Computed values

## Lu2MoO6 (101) (I-42m), 11.6 Å thick film
HSE06 results
valence band maximum below the vacuum level: 7.51 eV

## HfVF6 (100) (Fm-3m)
r²SCAN results
valence band maximum below the vacuum level: 4.71 eV

## Co3AsO8 (11-1) (C2/m), terminated by 2 O over 2 Co, from the bulk band edges
r²SCAN+U results
valence band maximum below the vacuum level: 7.00 eV

## HT-clinoenstatite magnesium metasilicate (110), terminated by O over Mg, from the bulk band edges
r²SCAN results
valence band maximum below the vacuum level: 7.92 eV

## MnScGaS4 (121) (Pnma)
r²SCAN results
valence band maximum below the vacuum level: 5.82 eV

## La3ZnRhS7 (P63), (10-10) surface
r²SCAN results
valence band maximum below the vacuum level: 6.07 eV

## manganese chromate (MnCrO4) (Cmcm), (112) slab, terminated by O over O, O and CrO, from the bulk band edges
r²SCAN+U results
valence band maximum below the vacuum level: 6.45 eV

## PbPo (Fm-3m), (001) surface, 13.1 Å film
r²SCAN results
valence band maximum below the vacuum level: 4.63 eV

## MnAlSi (I4mm), (001) surface, ending in Si over Mn, from the bulk band edges
r²SCAN results
valence band maximum below the vacuum level: 4.92 eV

## α-Si3N4 (P31c), (0001) surface, ending in 3 N over Si3N, from the bulk band edges
HSE06 results
valence band maximum below the vacuum level: 7.50 eV

## KCeSiS4 (010) (P21/m), terminated by half a layer of S over KCeSiS2, from the bulk band edges
r²SCAN+rVV10 results
valence band maximum below the vacuum level: 4.85 eV

## Ca4MgS5 (010) (Immm), terminated by Ca4MgS5 over Ca4MgS5, from the bulk band edges
HSE06 results
valence band maximum below the vacuum level: 5.39 eV